DFT results

Na2GeSi3P6 in C2, #5, temperature: 300, mass of: Ge, mass: 28.1 by Boltzmann equation in r2SCAN, with Ge's mass set to 28.1 → mean lattice thermal conductivity at 300 K by the Boltzmann equation in r2SCAN, with one element's mass changed 1.18 W/(m K), lattice thermal conductivity in its best direction at 300 K by the Boltzmann equation in r2SCAN, with one element's mass changed 1.61 W/(m K), lattice thermal conductivity in its worst direction at 300 K by the Boltzmann equation in r2SCAN, with one element's mass changed 0.45 W/(m K), ratio of the best direction's lattice thermal conductivity to the worst's at 300 K by the Boltzmann equation in r2SCAN, with one element's mass changed 3.60, mean lattice thermal conductivity with one isotope of each element at 300 K by the Boltzmann equation in r2SCAN, with one element's mass changed 1.19 W/(m K), mean width of the phonons, as a share of their frequency, at 300 K by the Boltzmann equation in r2SCAN, with one element's mass changed 3.88 %
Pt2SnS6 in P-31m, #162, temperature: 300, mass of: Sn, mass: 178.5 by Boltzmann equation in r2SCAN+rVV10, with Sn's mass set to 178.5 → mean lattice thermal conductivity at 300 K by the Boltzmann equation in r2SCAN, with one element's mass changed 29.45 W/(m K), lattice thermal conductivity in its best direction at 300 K by the Boltzmann equation in r2SCAN, with one element's mass changed 43.30 W/(m K), lattice thermal conductivity in its worst direction at 300 K by the Boltzmann equation in r2SCAN, with one element's mass changed 1.76 W/(m K), ratio of the best direction's lattice thermal conductivity to the worst's at 300 K by the Boltzmann equation in r2SCAN, with one element's mass changed 24.63, mean lattice thermal conductivity with one isotope of each element at 300 K by the Boltzmann equation in r2SCAN, with one element's mass changed 31.12 W/(m K), mean width of the phonons, as a share of their frequency, at 300 K by the Boltzmann equation in r2SCAN, with one element's mass changed 0.48 %
ScSiSe3 in R-3, #148, temperature: 300, mass of: Sc, mass: 209.0 by Boltzmann equation in r2SCAN+rVV10, with Sc's mass set to 209 → mean lattice thermal conductivity at 300 K by the Boltzmann equation in r2SCAN, with one element's mass changed 5.75 W/(m K), lattice thermal conductivity in its best direction at 300 K by the Boltzmann equation in r2SCAN, with one element's mass changed 7.85 W/(m K), lattice thermal conductivity in its worst direction at 300 K by the Boltzmann equation in r2SCAN, with one element's mass changed 1.55 W/(m K), ratio of the best direction's lattice thermal conductivity to the worst's at 300 K by the Boltzmann equation in r2SCAN, with one element's mass changed 5.08, mean lattice thermal conductivity with one isotope of each element at 300 K by the Boltzmann equation in r2SCAN, with one element's mass changed 5.82 W/(m K), mean width of the phonons, as a share of their frequency, at 300 K by the Boltzmann equation in r2SCAN, with one element's mass changed 0.91 %
Ba2Hf7O16 in R-3, #148, temperature: 300, mass of: Ba, mass: 40.1 by Boltzmann equation in r2SCAN, with Ba's mass set to 40.1 → mean lattice thermal conductivity at 300 K by the Boltzmann equation in r2SCAN, with one element's mass changed 3.98 W/(m K), lattice thermal conductivity in its best direction at 300 K by the Boltzmann equation in r2SCAN, with one element's mass changed 4.92 W/(m K), lattice thermal conductivity in its worst direction at 300 K by the Boltzmann equation in r2SCAN, with one element's mass changed 3.52 W/(m K), ratio of the best direction's lattice thermal conductivity to the worst's at 300 K by the Boltzmann equation in r2SCAN, with one element's mass changed 1.40, mean lattice thermal conductivity with one isotope of each element at 300 K by the Boltzmann equation in r2SCAN, with one element's mass changed 3.99 W/(m K), mean width of the phonons, as a share of their frequency, at 300 K by the Boltzmann equation in r2SCAN, with one element's mass changed 2.56 %